CuScSi in P6$_{3}$/mmc ((0001) in-plane biaxial strain of +1.6%) was studied in r2SCAN, where its mean atomic volume equals 16.1 Å^3/atom. Within r²SCAN+rVV10 and r²SCAN, Ba4OBr6 in P63mc is found to have an electron Fröhlich coupling constant of 2.58, an electron polaron binding energy E$_{p}$ of 62 meV, an e⁻ polaron eff. mass of 0.60 m0 and an effective LO phonon energy ħω_LO of 23 meV.